Task: estimate the r2SCAN result for Ca2MgN2 [P21/c] (at 300 K).
Answer: a-axis lattice thermal conductivity 5.7 W/m-K, lattice thermal conductivity along the b axis 7.2 W/m-K and phonon thermal conductivity parallel to c 7.6 W/m-K

Q: What does r²SCAN+U give for Ba3MnSn2O9 [P-3m1]?
A: The energy above the ground-state hull is 49 meV atom⁻¹, the mass per unit volume is 7.04 g/cm³ and the formation energy with SOC is -2.495 eV/atom.

Task: estimate the r2SCAN result for a neutral vacancy on the Sr sublattice (VSr) in Sr2ZrTiO6 [I4/m, tetragonal] (simulation box of 30 atoms).
Answer: average outward movement of the atoms coordinating the defect site 0.069 Å and maximum host-atom displacement 0.290 Å

Task: estimate the r2SCAN result for Co5Al [Cmmm].
Answer: net spin moment 1.49 μB/atom

Q: What does r2SCAN give for Tl3Zn2PdF9 [P-3m1]?
A: The hole effective mass in the ab plane is 1.6 m0 and the hole effective mass along c is 2.0 m0.

Task: estimate the HSE06 result for NaFeCr2O8 [C2/m, monoclinic].
Answer: computed minimum direct energy gap 3.10 eV

Task: estimate the r²SCAN+U result for CrSb(SeO3)4 [P21/c].
Answer: magnitude of CQ(Sb) 72.0 MHz and position of the highest-frequency peak in the antimony NQR spectrum 21.1 MHz

Task: estimate the r2SCAN result for Co2NiPdAl4 [R-3m, rhombohedral].
Answer: Co local moment 1.17 Bohr magnetons, Ni local moment 0.36 Bohr magnetons and Pd local moment 0.12 Bohr magnetons